{"formula": "MnInO3", "sg": "P63cm", "xc": "r²SCAN+U", "magnetisation μ₀M with spins free to rotate [T]": 0.00, "net magnetic moment per magnetic atom with unconstrained spin directions [μB]": 0.00}